DFT results

Pb2 S1 Se4 Te1 Zn4 (No. 8) / r²SCAN / mean Pb-site bond distance (CN = 4) 3.022 angstrom